{"formula": "Cd(IO3)2", "sg": "P2_1", "xc": "DFT (PBEsol)", "maximum thickness-shear electromechanical coupling coefficient k² [%]": 32.1, "maximum e31,f [C/m2]": 0.52}